Calculated properties

* Ba2Au3Zn4Sn (space group P-4m2): DFT-r2SCAN distance to the convex hull 44 meV per atom, cohesive energy Ec 2.86 eV atom⁻¹, density of states at the Fermi energy 0.52 per eV per atom, unenhanced Sommerfeld coefficient γ 12.2 mJ/(mol K²), theoretical density 8.91 g/cm^3, formation enthalpy with spin-orbit coupling -0.515 eV atom⁻¹